First-principles data

## Ba<sub>5</sub>Ga in P4/mmm, no. 123
PBEsol results
unit-cell volume: 291.9 Å³
number of atoms in the cell: 6

## CsTbTeCl2 in Pnma
HSEsol results
cell volume: 683.0 Å³
number of formula units Z: 4
volume per atom: 34.15 Å³

## B<sub>2</sub>Ga<sub>4</sub>As<sub>3</sub>Sb<sub>3</sub> in P3m1, no. 156
LDA results
cell volume V: 262.7 Å³
number of atoms in the cell: 12
volume per atom: 21.89 Å³

## tetragonal Ruddlesden–Popper Ca<sub>3</sub>Mn<sub>2</sub>O<sub>7</sub>
r²SCAN results
remark: not the ground state
conventional cell volume (24 atoms): 265.2 Å³

## TiTaCu<sub>2</sub> in P2/m, no. 10
PET-MAD-S 1.6 (machine-learned potential) results
unit cell volume (4 atoms): 58.11 Å³
volume per atom: 14.53 Å³

## Cs<sub>2</sub>TlInF<sub>6</sub> in Fm-3m, no. 225
PET-OMat-S (machine-learned potential) results
cell volume (Z = 4): 892.3 Å³

## LiVCoAl in F-43m
B1WC results
cell volume: 182.0 Å³
number of atoms in the cell: 16

## LiCu<sub>3</sub>TiSe<sub>4</sub> in P-43m, no. 215
PBEsol results
unit-cell volume (9 atoms): 179.5 Å³
volume per atom: 19.95 Å³

## ZrTaSi in I4/mmm
LDA results
cell volume (12 atoms): 207.8 Å³

## Ba<sub>2</sub>AuZn<sub>3</sub>In<sub>4</sub> in P-4m2, no. 115
r²SCAN results
volume of the unit cell (Z = 1): 257.8 Å³

## Nb<sub>2</sub>V<sub>3</sub>Fe in P6<sub>3</sub>/mmc, no. 194
PBEsol results
conventional cell volume: 169.8 Å³
number of atoms in the cell: 12

## GaAl<sub>4</sub>N<sub>2</sub>Sb<sub>3</sub> in I-4m2, no. 119
PBEsol results
conventional cell volume: 386.5 Å³
number of atoms in the cell: 20
volume per atom: 19.33 Å³

## InGaSb<sub>2</sub> in P3m1, no. 156
PET-MAD-S 1.6 (machine-learned potential) results
unit cell volume: 383.7 Å³
number of atoms in the cell: 12

## LaAg<sub>3</sub>Al<sub>2</sub> in Cmcm, no. 63
r²SCAN results
cell volume: 496.8 Å³
number of atoms in the cell: 24

## Zr<sub>4</sub>InGeN<sub>2</sub> in P-6m2, no. 187
PET-OMat-S (machine-learned potential) results
cell volume V (Z = 1): 134.6 Å³

## W<sub>2</sub>Ru<sub>5</sub>Ni in Amm2, no. 38
PET-OMat-S (machine-learned potential) results
volume of the unit cell (16 atoms): 222.7 Å³